DFT results

Rh2In9 (P21/c) by DFT-r2SCAN -> states at the Fermi level per eV per atom of its element (Rh 4d) 0.33, states at the Fermi level per eV per atom of its element (In 5s) 0.076, states at the Fermi level per eV per atom of its element (In 5p) 0.21
Y2Ru2Zn2C (C2/m) by DFT-r2SCAN -> states at the Fermi level per eV per atom of its element (Y 4d) 0.56, states at the Fermi level per eV per atom of its element (Ru 4d) 0.65, states at the Fermi level per eV per atom of its element (Zn 3d) 0.014, states at the Fermi level per eV per atom of its element (C 2p) 0.18
Cu6Au5Sb (Immm) by DFT-r2SCAN -> states at the Fermi level per eV per atom of its element (Cu 3d) 0.10, states at the Fermi level per eV per atom of its element (Au 5d) 0.080, states at the Fermi level per eV per atom of its element (Sb 5s) 0.077, states at the Fermi level per eV per atom of its element (Sb 5p) 0.46
MgTiPd14 (P4/mmm) by DFT-r2SCAN -> states at the Fermi level per eV per atom of its element (Ti 3d) 0.39, states at the Fermi level per eV per atom of its element (Pd 4d) 0.91
Y4ZrP5 (I4/mmm) by DFT-r2SCAN -> states at the Fermi level per eV per atom of its element (Y 4d) 0.18, states at the Fermi level per eV per atom of its element (Zr 4d) 0.63, states at the Fermi level per eV per atom of its element (P 3p) 0.077
YPd6Sn (P4/mmm) by DFT-r2SCAN -> states at the Fermi level per eV per atom of its element (Y 4d) 0.18, states at the Fermi level per eV per atom of its element (Pd 4d) 0.11, states at the Fermi level per eV per atom of its element (Sn 5s) 0.023, states at the Fermi level per eV per atom of its element (Sn 5p) 0.25
Hf3CoNi2 (P4/mmm) by DFT-r2SCAN -> states at the Fermi level per eV per atom of its element (Hf 5d) 0.69, states at the Fermi level per eV per atom of its element (Co 3d) 0.19, states at the Fermi level per eV per atom of its element (Ni 3d) 0.46
Ti2V3Ru (P63/mmc) by DFT-r2SCAN -> states at the Fermi level per eV per atom of its element (Ti 3d) 0.40, states at the Fermi level per eV per atom of its element (V 3d) 0.60, states at the Fermi level per eV per atom of its element (Ru 4d) 0.12
Sr2Cu4ZnGe3 (P-4m2) by DFT-r2SCAN -> states at the Fermi level per eV per atom of its element (Sr 4d) 0.59, states at the Fermi level per eV per atom of its element (Cu 3d) 0.14, states at the Fermi level per eV per atom of its element (Zn 3d) 0.008, states at the Fermi level per eV per atom of its element (Ge 4s) 0.043, states at the Fermi level per eV per atom of its element (Ge 4p) 0.53
La2MgGaN (P4/mmm) by DFT-r2SCAN -> states at the Fermi level per eV per atom of its element (La 5d) 0.38, states at the Fermi level per eV per atom of its element (La 4f) 0.044, states at the Fermi level per eV per atom of its element (Ga 4s) 0.004, states at the Fermi level per eV per atom of its element (Ga 4p) 0.33, states at the Fermi level per eV per atom of its element (N 2p) 0.028
ZnIn6Ga3 (P21/c) by DFT-r2SCAN -> states at the Fermi level per eV per atom of its element (Zn 3d) 0.011, states at the Fermi level per eV per atom of its element (In 5s) 0.099, states at the Fermi level per eV per atom of its element (In 5p) 0.28, states at the Fermi level per eV per atom of its element (Ga 4s) 0.078, states at the Fermi level per eV per atom of its element (Ga 4p) 0.29
HfTiNbAu (P4mm) by DFT-r2SCAN -> states at the Fermi level per eV per atom of its element (Hf 5d) 0.84, states at the Fermi level per eV per atom of its element (Ti 3d) 1.29, states at the Fermi level per eV per atom of its element (Nb 4d) 0.92, states at the Fermi level per eV per atom of its element (Au 5d) 0.16
PbNbS2 (P63/mmc) by DFT-r2SCAN -> states at the Fermi level per eV per atom of its element (Pb 6s) 0.066, states at the Fermi level per eV per atom of its element (Pb 6p) 0.26, states at the Fermi level per eV per atom of its element (Nb 4d) 0.67, states at the Fermi level per eV per atom of its element (S 3p) 0.084
Pt3Cd2Ga (R-3m) by DFT-r2SCAN -> states at the Fermi level per eV per atom of its element (Pt 5d) 0.18, states at the Fermi level per eV per atom of its element (Cd 4d) 0.005, states at the Fermi level per eV per atom of its element (Ga 4s) 0.057, states at the Fermi level per eV per atom of its element (Ga 4p) 0.23
TaNbIrPt (Pmmm) by DFT-r2SCAN -> states at the Fermi level per eV per atom of its element (Ta 5d) 0.75, states at the Fermi level per eV per atom of its element (Nb 4d) 0.94, states at the Fermi level per eV per atom of its element (Ir 5d) 0.33, states at the Fermi level per eV per atom of its element (Pt 5d) 0.20
PdGa2 (Fm-3m) by DFT-r2SCAN -> states at the Fermi level per eV per atom of its element (Pd 4d) 0.18, states at the Fermi level per eV per atom of its element (Ga 4s) 0.075, states at the Fermi level per eV per atom of its element (Ga 4p) 0.33
Fe3NiP8 (P2/m) by DFT-r2SCAN -> states at the Fermi level per eV per atom of its element (Fe 3d) 0.26, states at the Fermi level per eV per atom of its element (Ni 3d) 0.099, states at the Fermi level per eV per atom of its element (P 3p) 0.071
Fr5Pt3N3 (P-62m) by r2SCAN+rVV10 -> states at the Fermi level per eV per atom of its element (Pt 5d) 0.25, states at the Fermi level per eV per atom of its element (N 2p) 0.33
Ca2Pt4Ga3Sn (P-4m2) by DFT-r2SCAN -> states at the Fermi level per eV per atom of its element (Ca 3d) 0.39, states at the Fermi level per eV per atom of its element (Pt 5d) 0.26, states at the Fermi level per eV per atom of its element (Ga 4s) 0.059, states at the Fermi level per eV per atom of its element (Ga 4p) 0.46, states at the Fermi level per eV per atom of its element (Sn 5s) 0.046, states at the Fermi level per eV per atom of its element (Sn 5p) 0.56
CaRh2Al8 (Pbam) by DFT-r2SCAN -> states at the Fermi level per eV per atom of its element (Ca 3d) 0.14, states at the Fermi level per eV per atom of its element (Rh 4d) 0.12, states at the Fermi level per eV per atom of its element (Al 3p) 0.12
Y6MgCu2 (Immm) by DFT-r2SCAN -> states at the Fermi level per eV per atom of its element (Y 4d) 0.92, states at the Fermi level per eV per atom of its element (Cu 3d) 0.075
Ti2Mn2RhIrAl2 (P-4m2) by DFT-r2SCAN -> states at the Fermi level per eV per atom of its element (Ti 3d) 0.25, states at the Fermi level per eV per atom of its element (Mn 3d) 0.53, states at the Fermi level per eV per atom of its element (Rh 4d) 0.13, states at the Fermi level per eV per atom of its element (Ir 5d) 0.12, states at the Fermi level per eV per atom of its element (Al 3p) 0.049
La3YBi4 (Cmmm) by r2SCAN+rVV10 -> states at the Fermi level per eV per atom of its element (La 5d) 0.099, states at the Fermi level per eV per atom of its element (La 4f) 0.025, states at the Fermi level per eV per atom of its element (Y 4d) 0.085, states at the Fermi level per eV per atom of its element (Bi 6s) 0.00, states at the Fermi level per eV per atom of its element (Bi 6p) 0.069
LaAuAs (P63/mmc) by DFT-r2SCAN -> states at the Fermi level per eV per atom of its element (La 5d) 0.14, states at the Fermi level per eV per atom of its element (La 4f) 0.020, states at the Fermi level per eV per atom of its element (Au 5d) 0.019, states at the Fermi level per eV per atom of its element (As 4s) 0.014, states at the Fermi level per eV per atom of its element (As 4p) 0.040